Computed values

## monoclinic ZrO2 in P21/c, no. 14, C–Mg complex (C_O–Mg_Zr)
PBE0 results
remark: the host may rearrange around C_O–Mg_Zr(+6); C_O–Mg_Zr(+6) may not be converged
trap level Et − Ev (6+/4+): 0.81 eV

## BaAgAs in P63/mmc, no. 194, Ni incorporated on the Ag sublattice (Ni_Ag)
r²SCAN+rVV10 with HSE06 band edges results
trap level Et − Ev (0/-): 0.20 eV
trap depth Ec − Et (0/-): 0.49 eV

## Mg2ZnTe3 in Cc, Zn on Te's site, site 4a at 0.38 0.08 0.14
r²SCAN+rVV10 with HSE06 band edges results
trap level Et − Ev (2+/+): 1.05 eV
trap depth Ec − Et (2+/+): 1.87 eV
trap level Et − Ev (+/0): 1.24 eV
trap depth Ec − Et (+/0): 1.69 eV
trap level Et − Ev (0/-): 2.05 eV
trap depth Ec − Et (0/-): 0.88 eV

## TlLuTe2 in R-3m, no. 166, Te antisite on the Tl site (Te_Tl)
r²SCAN+rVV10 with HSE06 band edges results
trap level Et − Ev (0/-): 0.01 eV
trap depth Ec − Et (0/-): 0.95 eV

## Zn5Te4S in Imm2, no. 44, Zn vacancy defect (Vac_Zn), 2a (0, 0, 0)
r²SCAN+rVV10 with HSE06 band edges results
remark: further charges may be stable
trap level Et − Ev (-/2-): 0.67 eV
trap depth Ec − Et (-/2-): 1.29 eV

## CaV2O6 in C2/m, no. 12, Si incorporated on the vanadium sublattice (Si_V)
r²SCAN with HSE06 band edges results
remark: further charges may be stable
trap level Et − Ev (0/-): 2.19 eV
trap depth Ec − Et (0/-): 2.32 eV

## ZnGa3ON3 in P1, C on O's site, site 1a at 0.16 0.83 0.45
DFT-HSE06 results
remark: further charges may be stable
trap level Et − Ev (0/-): 0.71 eV
trap depth Ec − Et (0/-): 1.90 eV
trap level Et − Ev (-/2-): 1.99 eV
trap depth Ec − Et (-/2-): 0.62 eV

## Al4C2SeS in I-4, no. 82, N incorporated on the Se sublattice (N_Se)
r²SCAN with HSE06 band edges results
remark: further charges may be stable
trap level Et − Ev (0/-): 0.42 eV
trap depth Ec − Et (0/-): 1.87 eV

## ZrSiO4 in I41/amd, Al on Zr's site
DD-RSH-CAM results
remark: further charges may be stable
trap level Et − Ev (+/-): 2.08 eV
trap depth Ec − Et (+/-): 5.93 eV

## Be2SnGeP4 in I-4, no. 82, Al incorporated on the Sn sublattice (Al_Sn)
DFT-HSE06 results
trap level Et − Ev (0/-): 0.04 eV
trap depth Ec − Et (0/-): 1.59 eV

## cubic Y2O3 in Ia-3, no. 206, Hf–O complex (Hf_Y–O_i)
PBE0 results
trap level Et − Ev (2+/+): 0.79 eV
trap level Et − Ev (+/-): 2.23 eV
trap level Et − Ev (-/2-): 5.98 eV

## BaTi5O11 in P21/c, no. 14, F incorporated on the O sublattice (F_O), 4e site (0.21, 0.57, 0.67)
DFT-HSE06 results
remark: further charges may be stable
trap level Et − Ev (+/0): 3.69 eV
trap depth Ec − Et (+/0): 0.68 eV